Simulation summary

A Mn-for-Ti substitution (Mn_Ti) in rutile (titanium dioxide) (in the growth environment that most promotes this defect) was studied in r2SCAN with HSE06 band edges, where its formation energy E_f of the defect with charge +3 for a Fermi level at the top of the valence band equals -0.36 eV and its formation energy E_f of the defect with charge +2 for a Fermi level at the top of the valence band equals 0.27 eV.